K2SrZn2S4 [C2/m] | MACE-MPA-0 (machine-learned potential) | formation enthalpy: -1.24 eV/atom
La2Mn2Ge2C [C2/m] | r2SCAN meta-GGA | calculated E_gap: 0.00 eV
Zr2As [P-62m] | r2SCAN meta-GGA | ε″ (interband, 0.5 eV): 45 | ε″ (interband, 0.75 eV): 33 | ε″ (interband, 1 eV): 33 | ε″ (interband, 1.25 eV): 37 | ε″ (interband, 1.5 eV): 38 | ε″ (interband, 2 eV): 26
KAt [P63/mmc] | WC (remark: doubtful: it includes the strain energy of another functional's geometry) | relative energy (rocksalt phase = 0): 48.30 meV per atom